First-principles data

La4GeBiN (space group Cmcm) was studied in r2SCAN+rVV10, where its stiffness coefficient c$_{11}$ equals 111 GPa, its stiffness coefficient c$_{12}$ equals 51.5 GPa, its stiffness coefficient c$_{13}$ equals 29.9 GPa, its stiffness coefficient c$_{22}$ equals 97.0 GPa, its stiffness coefficient c$_{23}$ equals 45.2 GPa and its stiffness coefficient c$_{33}$ equals 115 GPa.

RbKUBr$_6$ (space group P-31c) was studied in r2SCAN+U, where its magnetization equals 0.061 T.

Within r2SCAN, TlPd$_2$S$_3$ (space group P-3m1) is found to have an avg. Bader charge (Tl) of 0.63 e, an avg. Bader charge (Pd) of 0.39 e and an avg. Bader charge (S) of -0.47 e.

Within r2SCAN, the MgHg$_7$O$_8$(11-22) surface (space group P3m1) is found to have a surface formation energy of 0.33 J/m².

Within r2SCAN+SOC, electrons in CaMg2N2 (space group P-3m1) is found to have a S (600 K, doping 1e+18 cm⁻³) of -508 μV/K, a S (600 K, doping 1e+19 cm⁻³) of -325 μV/K, a S (600 K, doping 1e+20 cm⁻³) of -200 μV/K and a S (600 K, doping 1e+21 cm⁻³) of -89 μV/K.

Within r2SCAN+rVV10, RbBaAg$_2$Te$_4$ (space group I4mm) is found to have an avg. Bader charge (Rb) of 0.78 e, an avg. Bader charge (Ag) of 0.11 e, an avg. Bader charge (Ba) of 1.34 e and an avg. Bader charge (Te) of -0.59 e.

GaSiTe4 (space group I-4) was studied in r2SCAN+rVV10, where its L* equals 61, its CIE a* equals -4, its b* (CIELAB color) equals -5 and its C* equals 6.

the cubic V(110)/tetragonal AlInAs$_2$(100) [zincblende (110)] interface was studied in r2SCAN+rVV10 with HSE06 band edges (remark: this method failed a lab check: a barrier's change between two metals on one substrate), where its electron Schottky barrier equals 0.264 eV and its hole Schottky barrier equals 1.13 eV.

Within PBEsol, Mg$_3$ZnO$_4$ (space group Pmm2) (-1.5% biaxial strain in the (001) plane) is found to have an energy relative to the unstrained structure of 2.998 meV/atom and a mean in-plane stress (negative in compression) of -2.769 GPa.

Within r2SCAN+SOC, the (010) surface of WSb2S (space group C2/m) (4.8 Å film) (remark: doubtful: it includes the strain energy of another functional's geometry) is found to have a surface formation energy of 0.82 J/m².

Within r2SCAN, CaScSn (space group P4/nmm) is found to have a theoretical fundamental gap including spin–orbit effects of 0.00 eV.

Within r2SCAN, Ca$_2$RhAu$_3$Ge$_4$ (space group P-4m2) is found to have a width of the hyperbolic region of 0.00 eV and a mean imaginary part of the interband dielectric function from 800 to 2500 nm of 31.

Within r2SCAN+U, Sr$_3$Fe$_2$Ge$_3$O$_{12}$ (space group Ia-3d) is found to have a band gap pressure coefficient of 13.9 meV/GPa, a theoretical V(dE_g/dV) of -1.89 eV, a slope of ln(magnetic moment) vs. ln(volume) of 0.00 and a bulk modulus of elasticity of 136 GPa.

Within r2SCAN, Ni$_3$Ga$_7$ (space group Im-3m) is found to have a superconducting critical temperature T$_c$ at μ* = 0.10 of 0.10 K and a superconducting critical temperature T$_c$ at μ* = 0.16 of 0.00 K.

the Sr$_2$ZnO$_3$(1 0 0) surface (space group Pnma) (top layer O, then Sr, from the bulk band edges) was studied in HSE06, where its valence band maximum below the vacuum level equals 5.64 eV.

Within r2SCAN+SOC, Ba$_2$CrO$_5$ (space group I4mm) is found to have a spin splitting of the valence band of 0.00 meV and a spin splitting of the conduction band of 0.00 meV.

Within r2SCAN, La$_2$ScS$_3$ (space group P-3m1) is found to have a shortest Sc–S bond length of 2.67 Å and a shortest La–S bond length of 2.90 Å.

Within r2SCAN+rVV10, amorphous Se$_{56}$Te$_{36}$As$_8$ is found to have a density of 4.916 g/cc, an elastic modulus of 15.515 GPa, an average coordination number Z of 2.183 and an average distance between bonded atoms of 2.549 Å.

Within r2SCAN, Y$_2$AsO (space group R-3m) is found to have a shear modulus of 58.9 GPa, a Young's modulus E of 149 GPa, a Poisson ratio (ν) of 0.27, a density of 5.90 g/cc, a bulk modulus of elasticity of 106 GPa and an A^U of 0.36.

Within r2SCAN, Ca$_5$Ga$_6$O$_{14}$ (space group Cmc2$_1$) (at 300 K) is found to have a κ$_L$ ∥ a (within one 100 nm grain) of 1.8 W/m·K, a grain-interior phonon thermal conductivity parallel to b at 100 nm grain size of 1.8 W/m·K and a lattice contribution to the thermal conductivity along c within one grain of size 100 nm of 1.9 W/m·K.

Within r2SCAN+rVV10, BaMn2Bi2 (space group I4/mmm) is found to have an electron effective mass in the ab plane of 0.31 m0 and an electron m* (∥ c) of 0.91 m0.

Within PBEsol, Al substituting for Fe (site 2 of 3) in ScFe3 (space group R-3m) (11.1% Al) is found to have a density of states within about 0.4 eV of the Fermi energy of 1.003 states/eV per atom, a spin polarisation near the Fermi level of -3.91 %, a total magnetic moment per cell of 10.21 Bohr magnetons and a largest single-site spin moment (m$_{max}$) of 1.600 Bohr magnetons.

Within r2SCAN, TaCr2Si6 (space group C222) is found to have a total magnetic moment per atom of 0.00 μ_B/atom.

GaS$_2$ (space group P-1) was studied in r2SCAN+rVV10, where its vibrational Helmholtz energy A$_{vib}$ at 50 K equals 42 meV/atom, its vibrational Helmholtz energy A$_{vib}$ at 100 K equals 38 meV/atom, its vibrational Helmholtz energy A$_{vib}$ at 200 K equals 22 meV/atom, its vibrational Helmholtz energy A$_{vib}$ at 600 K equals -125 meV/atom and its vibrational Helmholtz energy A$_{vib}$ at 1000 K equals -343 meV/atom.